{"compound": "titanium cobalt germanide TiCoGe", "space_group": "Pnma, No. 62", "method": "SevenNet-l3i5 (machine-learned potential)", "minimum optical phonon frequency ω_min at the Γ point (imaginary modes negative) [1/cm]": 83.99}